## indium phosphide (InP) (space group #187)
PET-OMAD-S (machine-learned potential) results
cell volume V: 42.17 Å³
number of atoms in the cell: 2

## CdHg3Se8Zn4 (space group #160)
Stillinger-Weber (force field) results
unit cell volume (hexagonal axes): 1211 Å³
number of formula units Z: 3